When MgCdY6Sn4 (space group P4/mmm) is calculated with GGA-PBEsol, the unit cell volume is 308.3 Å³, the number of formula units Z is 1 and the volume per atom is 25.69 Å³.